DFT results

At the r²SCAN level, V7S13 (No. 1) shows a conventional cell volume of 723.6 Å³ and a number of atoms in the cell of 40.

According to r²SCAN, NaSO2 (No. 13) has a conventional cell volume (Z = 4) of 236.6 Å³.

At the r²SCAN level, VZr2Si (No. 11) shows a conventional cell volume of 149.7 Å³ and a number of formula units Z of 2.

According to optB86b-vdW, GdAs (No. 225) has a conventional cell volume (Z = 4) of 200.2 Å³ and a volume per atom of 25.03 Å³.

According to MS-B86bl, AuSnSb (F-43m) has a conventional cell volume (12 atoms) of 306.7 Å³.

At the r²SCAN level, InTiZrN (No. 186) shows a conventional cell volume of 127.0 Å³ and a number of formula units Z of 2.

At the GGA-PBE level, TiPbO3 (No. 38) shows a conventional cell volume (10 atoms) of 130.4 Å³.

At the MACE-MPA-0 (machine-learned potential) level, Pt8Ir3Co (No. 12) shows a conventional cell volume of 359.1 Å³, a number of atoms in the cell of 24 and a volume per atom of 14.96 Å³.

At the Stillinger-Weber (force field) level, Cd3HgSTe3 (Pm) shows a conventional cell volume of 251.5 Å³, a number of formula units Z of 1 and a volume per atom of 31.44 Å³.

According to HSE06, Al2Pu (No. 227) (remark: not the ground state) has a conventional cell volume of 481.0 Å³, a number of formula units Z of 8 and a volume per atom of 20.04 Å³.

At the LDA level, TiZrHfTe6 (No. 156) shows a conventional cell volume (9 atoms) of 237.0 Å³ and a volume per atom of 26.33 Å³.

At the r²SCAN level, PtSr (No. 194) shows a conventional cell volume of 110.0 Å³, a number of atoms in the cell of 4 and a volume per atom of 27.51 Å³.

According to HSE06, InAl3P2As2 (Amm2) has a conventional cell volume of 365.8 Å³ and a number of atoms in the cell of 16.

According to WC, α-Pd3Nb has a conventional cell volume (Z = 2) of 120.6 Å³.

At the r²SCAN level, Au4MgGe (No. 15) shows a conventional cell volume of 425.0 Å³, a number of atoms in the cell of 24 and a volume per atom of 17.71 Å³.

At the PBE+SOC level, body-centered cubic Mo shows a conventional cell volume (2 atoms) of 31.67 Å³.

At the r²SCAN level, SrAg2GeCl6 (No. 146) shows a conventional cell volume (hexagonal axes) of 796.7 Å³ and a number of formula units Z of 3.

At the GGA-PBE level, TlReS4 (I41/amd) shows a conventional cell volume (24 atoms) of 756.8 Å³.

At the r2SCAN+SOC level, TaGe2 (No. 139) shows a conventional cell volume (Z = 2) of 96.48 Å³.

According to SevenNet-l3i5 (machine-learned potential), Al3Ga5As4Sb4 (No. 8) has a conventional cell volume (32 atoms) of 856.0 Å³.

According to r²SCAN, Sn6Ni4Y (No. 121) has a conventional cell volume of 426.8 Å³, a number of atoms in the cell of 22 and a volume per atom of 19.40 Å³.

At the r2SCAN+SOC level, Pt10SnGe (P-1) shows a conventional cell volume of 187.6 Å³ and a number of formula units Z of 1.

At the r²SCAN level, Ra2SiO4 (No. 164) shows a conventional cell volume of 256.6 Å³ and a number of atoms in the cell of 14.

At the r²SCAN level, GaCuS2 (No. 166) shows a conventional cell volume (hexagonal axes, 12 atoms) of 187.4 Å³ and a volume per atom of 15.61 Å³.

At the LDA level, Ag2SrSe2 (No. 164) shows a conventional cell volume (Z = 1) of 113.9 Å³.

According to GGA-PBEsol, PbSrHfTiO6 (Pmm2) has a conventional cell volume (10 atoms) of 131.5 Å³.

At the GGA-PBEsol level, V4SiSe8 (F-43m) shows a conventional cell volume of 993.4 Å³ and a number of atoms in the cell of 52.

According to GGA-PBEsol, Ni2Se3 (P21/m) has a conventional cell volume of 167.6 Å³ and a number of formula units Z of 2.

According to HISS, CuAuSr2P2 (No. 187) has a conventional cell volume of 131.8 Å³ and a number of formula units Z of 1.

According to r²SCAN, La2Ge2VN5 (No. 5) has a conventional cell volume (20 atoms) of 305.8 Å³.

According to r2SCAN+rVV10, Tl2AgScCl6 (I4/m) has a conventional cell volume of 522.0 Å³, a number of atoms in the cell of 20 and a volume per atom of 26.10 Å³.

According to r2SCAN+D3(BJ)-ATM, MoCaO4 (No. 13) has a conventional cell volume of 151.9 Å³ and a number of formula units Z of 2.